DFT results

DFT (r2SCAN) gives MnCr2S4 [P-1] (remark: doubtful) a cell volume V of 122.6 Å³, a number of atoms in the cell of 7 and a volume per atom of 17.51 Å³.
PET-OMat-S (machine-learned potential) gives Zr3Ti3Si2P [P-62m] a cell volume V (9 atoms) of 154.9 Å³.
r2SCAN+rVV10 gives barium hexafluoroplumbate [R-3m] a cell volume V (hexagonal axes) of 372.5 Å³ and a number of formula units Z of 3.
PET-OMat-S+D3(BJ) (machine-learned potential) gives In3AlGaN2As3 [Cm] a cell volume V of 403.0 Å³, a number of formula units Z of 2 and a volume per atom of 20.15 Å³.
DFT (PBEsol) predicts that Ca3SbH(BH4)2 [P21] has a cell volume V (Z = 2) of 367.2 Å³.
hybrid DFT (HSE06) predicts that Cs2TeO3 [P321] has a cell volume V of 327.5 Å³, a number of atoms in the cell of 12 and a volume per atom of 27.29 Å³.
rigid-ion Morse (force field) predicts that alpha-strontium metasilicate [C2/c] has a cell volume V of 922.7 Å³, a number of formula units Z of 12 and a volume per atom of 15.38 Å³.
r2SCAN+D4 gives AgC4N3 [Ima2] a cell volume V of 481.5 Å³ and a number of formula units Z of 4.
DFT (PBEsol) predicts that copper monoselenide [C2/m] has a cell volume V (8 atoms) of 136.1 Å³ and a volume per atom of 17.01 Å³.
DFT (PBEsol) gives the Ta-Al compound Ta2Al [I41/amd] a cell volume V of 404.2 Å³ and a number of formula units Z of 8.
DFT (r2SCAN) gives the Ta-Mo compound Ta4Mo3 [C2/m] a cell volume V of 236.8 Å³, a number of formula units Z of 2 and a volume per atom of 16.92 Å³.
DFT (r2SCAN) predicts that LaZn2 [P-62m] has a cell volume V (Z = 3) of 197.9 Å³ and a volume per atom of 21.99 Å³.
vdW-DF-C09 predicts that NaSr2SbO [P4/mmm] has a cell volume V (Z = 1) of 120.0 Å³.
DFT (r2SCAN) predicts that the Sr-In compound Sr8In3 [P-1] has a cell volume V (Z = 2) of 900.2 Å³.
WC predicts that AuAs (gold arsenide) [Cmcm] has a cell volume V of 171.1 Å³ and a number of atoms in the cell of 8.
PET-OMAD-S (machine-learned potential) predicts that Heusler HfPd2Al has a cell volume V of 256.4 Å³, a number of atoms in the cell of 16 and a volume per atom of 16.02 Å³.
DFT (r2SCAN) predicts that Ca4CoNiO6 (calcium cobalt nickel oxide) [C2/m] (remark: doubtful: the cells may be in different spin or electronic states, so their differences needn't come from the stated change) has a cell volume V of 297.2 Å³, a number of formula units Z of 2 and a volume per atom of 12.38 Å³.
DFT (PBEsol) predicts that MgCo3O4 [C2/m] (remark: not the ground state) has a cell volume V of 146.5 Å³ and a number of formula units Z of 2.
PET-OMAD-S+D3(BJ) (machine-learned potential) predicts that InGaS2 (indium gallium sulfide) [P3m1] has a cell volume V of 358.4 Å³, a number of formula units Z of 4 and a volume per atom of 22.40 Å³.
DFT (r2SCAN) gives wurtz-stannite Cu2MgSiSe4 a cell volume V (16 atoms) of 351.5 Å³.
DFT (PBEsol) gives FePtO3 (iron platinum oxide) [Cmmm] a cell volume V (20 atoms) of 213.4 Å³.
r2SCAN+rVV10 predicts that Ba2H2O [Pnma] has a cell volume V (Z = 4) of 415.6 Å³.
r2SCAN+rVV10 predicts that InSbSe [Pm] has a cell volume V of 200.8 Å³, a number of formula units Z of 2 and a volume per atom of 33.46 Å³.
DFT (r2SCAN) gives Li2Pb(OH)6 [P21/c] a cell volume V of 267.9 Å³ and a number of formula units Z of 2.
DFT (r2SCAN) predicts that lead orthosilicate [P-1] has a cell volume V (28 atoms) of 451.9 Å³.
hybrid DFT (HSE06) predicts that LaRu2Si2 [I4/mmm] has a cell volume V of 176.8 Å³ and a number of atoms in the cell of 10.
PBE+D3(BJ) gives Bi4O3Te3 [C2] a cell volume V of 519.5 Å³ and a number of formula units Z of 2.
DFT (PBEsol) gives FeNi5 [Cmmm] a cell volume V (12 atoms) of 126.3 Å³ and a volume per atom of 10.52 Å³.
DFT (PBE) predicts that Hf2TiN2O [I4/mmm] has a cell volume V of 132.4 Å³, a number of atoms in the cell of 12 and a volume per atom of 11.03 Å³.
r2SCAN+rVV10+SOC gives the Ca-Pd-Au compound CaPdAu [Imma] a cell volume V (12 atoms) of 233.5 Å³ and a volume per atom of 19.46 Å³.
HSE03 gives KRb3Cl4F4 [Amm2] a cell volume V of 601.9 Å³, a number of atoms in the cell of 24 and a volume per atom of 25.08 Å³.
PET-OMat-S (machine-learned potential) predicts that the Ru-Co compound Ru4Co [R-3m] has a cell volume V (hexagonal axes, Z = 3) of 199.7 Å³.